Simulation summary

Formula	Space group	Functional	Volume [Å3/atom]
Al$_{2}$Ga$_{3}$P$_{4}$Sb	Cm, No. 8	PBEsol	21.7